At the r²SCAN level, TlZnRhI₆ [P312, trigonal] shows a unit-cell volume (Z = 1) of 340.1 Å³.

According to GGA-PBE, BaHgS₂ [Pmc2₁, orthorhombic] has a unit-cell volume of 462.6 Å³ and a number of formula units Z of 4.

According to r2SCAN+D3(BJ), rock salt InN [Fm-3m, cubic] has a unit-cell volume of 99.76 Å³ and a number of formula units Z of 4.

According to r²SCAN, SmZn2 [Imma] has a unit-cell volume of 246.8 Å³ and a number of atoms in the cell of 12.

According to rSCAN, Hf₂MnRh [P4/mmm, tetragonal] has a unit-cell volume (Z = 1) of 65.26 Å³.

At the GGA-PBEsol level, Sr₂CdBi₂ [Cmc2₁, orthorhombic] shows a unit-cell volume of 683.6 Å³, a number of atoms in the cell of 20 and a volume per atom of 34.18 Å³.

According to EAM (force field), NiAl₅ [Amm2, orthorhombic] (remark: doubtful: it relaxed to a cell whose proportions differ from the given one's by over 8%) has a unit-cell volume (12 atoms) of 192.7 Å³ and a volume per atom of 16.06 Å³.

According to MS2, InPS4 [I-4] has a unit-cell volume (Z = 2) of 300.6 Å³.

At the GGA-PBE level, In₂Ga₂AlAs₅ [R3m, rhombohedral] shows a unit-cell volume (hexagonal axes) of 781.1 Å³ and a number of atoms in the cell of 30.

According to HSE06+D3, N₃Cl [Cmc2₁, orthorhombic] has a unit-cell volume (16 atoms) of 296.8 Å³.

According to GGA-PBE, CaPb3 [Pm-3m] has a unit-cell volume (4 atoms) of 122.2 Å³ and a volume per atom of 30.54 Å³.

According to r2SCAN+rVV10, Cs₂CuVS₄ [C2/c, monoclinic] has a unit-cell volume of 893.8 Å³ and a number of atoms in the cell of 32.

At the MACE-MPA-0+D3(BJ) (machine-learned potential) level, In2TeSe [P63mc] shows a unit-cell volume of 261.7 Å³ and a number of atoms in the cell of 8.

According to r²SCAN, Sr₄SnSi₃N₈ [P1, triclinic] has a unit-cell volume of 239.7 Å³ and a number of atoms in the cell of 16.

At the HSEsol level, WPt₃In₂ [P4/mmm, tetragonal] shows a unit-cell volume of 97.54 Å³, a number of formula units Z of 1 and a volume per atom of 16.26 Å³.

According to rev-vdW-DF2, LaH₂Cl [C2/m, monoclinic] has a unit-cell volume of 274.3 Å³ and a number of formula units Z of 4.

At the HSE03+SOC level, Al₃BP₃Sb [Pmm2, orthorhombic] shows a unit-cell volume of 320.1 Å³ and a number of formula units Z of 2.

According to HISS, TaCu3Zn2 [P4/mmm] has a unit-cell volume of 81.25 Å³, a number of formula units Z of 1 and a volume per atom of 13.54 Å³.

According to r2SCAN+rVV10, NaSCN [Pnma, orthorhombic] has a unit-cell volume of 289.9 Å³ and a number of atoms in the cell of 16.

At the HISS+SOC level, CaAuPdGe₂ [I-4m2, tetragonal] shows a unit-cell volume of 194.5 Å³ and a number of atoms in the cell of 10.

At the r²SCAN level, YPtZnAl₂ [I4mm, tetragonal] shows a unit-cell volume (10 atoms) of 184.4 Å³.

At the SevenNet-l3i5 (machine-learned potential) level, MgZnSi₂O₆ [R3, rhombohedral] shows a unit-cell volume (hexagonal axes) of 275.6 Å³ and a number of formula units Z of 3.

At the GGA-PBE level, BaEuTe₂ [R-3m, rhombohedral] shows a unit-cell volume (hexagonal axes, Z = 3) of 472.9 Å³.

According to SevenNet-l3i5 (machine-learned potential), V₆FePd [Pm-3, cubic] has a unit-cell volume (Z = 1) of 105.9 Å³.